Simulation summary

GGA-PBEsol predicts that CaScCu$_{2}$Al$_{2}$ in P-3m1, trigonal has a lowest zone-center optical phonon frequency (negative if imaginary) of 109.2 cm^-1, a ρ$_{ph}$(300 K) in the ab plane of 17.32 μΩ cm, a phonon resistivity ρ$_{ph}$ parallel to c at room temperature of 21.95 μΩ cm, a total EPC strength λ of 0.289 and an average distance an electron travels between collisions at room temperature of 8.777 nm.
r²SCAN gives CdZn$_{3}$S$_{2}$Se$_{2}$ in P3m1, trigonal a lattice parameter along the a axis of 3.986 Å, a c-axis lattice parameter of 13.11 Å, a mass density of 4.884 g/cc and an average distance from each atom to its closest neighbor of 2.395 Å.
r²SCAN predicts that KGaTi2O6 in C2/c has a cell volume per atom of 15.1 Å³ per atom.
r2SCAN+rVV10 gives Si–C–H glass (38 at.% Si, 53 at.% C and 9 at.% H, density 2.538 g/cm³) (remark: a learned potential made the glass) a c$_{v}$ (harmonic, 100 K) of 0.162 J g⁻¹ K⁻¹, a c$_{v}$ (harmonic, 150 K) of 0.336 J g⁻¹ K⁻¹, a c$_{v}$ (harmonic, 200 K) of 0.506 J g⁻¹ K⁻¹, a c$_{v}$ (harmonic, 250 K) of 0.656 J g⁻¹ K⁻¹, a c$_{v}$ (harmonic, 300 K) of 0.783 J g⁻¹ K⁻¹ and a c$_{v}$ (harmonic, 400 K) of 0.970 J g⁻¹ K⁻¹.
r2SCAN+rVV10 gives R-3c In5Cl9(10-11) on P63/mmc MoTe2(0001) an ideal work of separation of 0.142 J/m^2, a minimum distance across the interface d$_{min}$ of 3.54 Å and an interface dipole barrier of 0.0338 eV.
r²SCAN gives Ba3MgTiWO9 in P63mc a largest electro-optic tensor element r$_{ij}$ of 1.84 pm/V, a maximum n³r of 15.7 pm/V and a highest n³r normalized by the relative permittivity in the field direction of 0.69 pm/V.
HSE06 with spin–orbit coupling gives electrons as charge carriers in MgSb$_{2}$Te$_{4}$ in R-3m, rhombohedral a (S²σ/τ)_max at room temperature of 22 ×10¹⁰ W/(m K² s) and a (S²σ/τ)_max at T = 600 K of 60 ×10¹⁰ W/(m K² s).
r²SCAN predicts that La3AgGeS7 in P63 (remark: signs depend on the cell's orientation) has a SHG coefficient d$_{31}$ of 5.54 pm/V and a SHG coefficient d$_{33}$ of -3.10 pm/V.